r²SCAN gives Hf6Co23 (Fm-3m) a rms displacement along one axis at 0 K (Hf) of 0.031 Å and a rms displacement along one axis at 0 K (Co) of 0.039 Å.